At the r²SCAN level, zirconium nickel arsenide (Zr3Ni4As4) [Pm] shows a unit cell volume (11 atoms) of 177.4 Å³. According to GGA-PBEsol, lithium iron selenide (LiFeSe2) [I4_1/amd] has a unit cell volume of 270.0 Å³ and a number of atoms in the cell of 16. According to r²SCAN, BeSe [P42/mnm] has a unit cell volume of 144.5 Å³ and a number of atoms in the cell of 8. According to r²SCAN, strontium tantalum nitride (SrTaN2) [R-3m] has a unit cell volume (hexagonal axes) of 158.1 Å³ and a number of formula units Z of 3.